DFT results

crystal & symmetry & system & theory & remark & result \\
\hline
Y$_{3}$ScO$_{4}$Br$_{4}$ & Amm2, #38 & - & r2SCAN+rVV10 shifted to the HSE06 gap & - & index of refraction for a-polarized light (589 nm) 2.07; refractive index n$_{b}$ at 589 nm 2.07; n (E ∥ c, λ = 589 nm) 1.96 \\
C6H5BrN2O & P21/c & - & HSE06 & - & calculated VBM–CBM gap 4.33 eV \\
Be$_{2}$Si$_{2}$AsP$_{3}$ & C2, #5 & - & r²SCAN & - & electric field gradient (EFG) V$_{zz}$ at arsenic nuclei -16.7 ×10²¹ V/m²; quadrupole asymmetry parameter for arsenic 0.71; magnitude of the As quadrupole coupling constant 126 MHz; maximum arsenic nuclear quadrupole resonance (NQR) frequency 67.9 MHz \\
Na$_{2}$Ca$_{3}$PuS$_{6}$ & C2/m, #12 & - & r²SCAN & - & magnetization 0.17 T \\
K$_{3}$ZrSe$_{3}$ & C2/m, #12 & - & HSE06 & - & calculated direct band gap 1.12 eV; calculated energy gap including spin-orbit interaction 1.03 eV \\
Ba$_{2}$BiSb$_{2}$ & P4/mbm, #127 & - & r2SCAN+rVV10 & - & DOS at the Fermi level (SOC included) 0.71 per eV per atom \\
Ti4Ir7Sn6 & Im-3m & - & r²SCAN & - & density of electronic states at ε$_{F}$ 0.36 per eV per atom \\
Ba$_{3}$CaPa$_{2}$N$_{6}$ & C2/m, #12 & - & HSE06 & - & calculated direct band gap 0.99 eV; calculated energy gap including spin-orbit interaction 0.82 eV; calculated smallest same-k valence-to-conduction gap with SOC 0.82 eV \\
MnFeNi$_{4}$Ga$_{2}$ & P4/mmm, #123 & +1% uniaxial strain along [001] & r²SCAN & - & mean atomic volume 11.8 Å³/atom \\
nickel monogermanide (NiGe) & P4/nmm, #129 & -3% biaxial strain in the (110) plane & rVV10 & - & mean density of states in a window of roughly ±0.2 eV centred on E$_{F}$ 0.366 states/eV per atom; average Fermi velocity 5.209 10⁵ m/s; strain energy 24.93 meV/atom; mean in-plane stress σ$_{∥}$ (positive = tensile) -10.52 GPa \\
trigonal CuScS$_{2}$(11$\bar{2}$0)/orthorhombic RuSb$_{2}$(010) & - & - & r2SCAN+rVV10 with HSE06 band edges & - & VBO (CuScS$_{2}$ − RuSb$_{2}$) -0.359 eV; CBO (CuScS$_{2}$ − RuSb$_{2}$) 0.968 eV \\
PdTe & R3m & - & HSE06 & without LO-TO splitting & maximum zone-center phonon frequency (no LO-TO splitting) 193 cm-1 \\
baddeleyite-type hafnium dioxide & - & defect pair of the Li interstitial and an Y-for-Hf substitution (Li$_\text{i}$–Y$_\text{Hf}$) & HSE06 & the host may rearrange around Y_Hf(+1) & pair binding energy (isolated defects minus complex) for Fermi level at the host's own trapped hole's level -0.03 eV \\
BaMoO3 & Cm & - & r2SCAN+U & - & effective mass of electrons along the crystallographic b axis 1.7 m₀; m$_{e}$* at 19° from the ab-plane normal 23 m₀ \\
Ba$_{2}$PdUO$_{6}$ & C2/m, #12 & - & r²SCAN & - & density-of-states mass of conduction electrons 40 m₀; N$_{c}$ at 300 K 6.3e+21 per cm³; energy offset of the second conduction band from the first 0.03 eV; m$_{h}$* 2.0 m₀; valence band DOS mass 3.7 m₀; N$_{V}$ (300 K) 1.8e+20 per cm³ \\
Rh$_{6}$PdPt$_{2}$ & P4$_{2}$/mnm, #136 & - & r²SCAN & - & average net Bader charge per Rh atom 0.10 e; average net Bader charge per Pd atom -0.01 e; average net Bader charge per Pt atom -0.30 e \\